{"compound": "trigonal SmTa₂₆BC₂₆", "space_group": "P3̄m1", "method": "r2SCAN meta-GGA", "unit cell volume (Z = 1) [Å³]": 611.3}
{"compound": "rocksalt ScN", "method": "r²SCANh", "unit cell volume [Å³]": 90.72, "number of atoms in the cell": 8}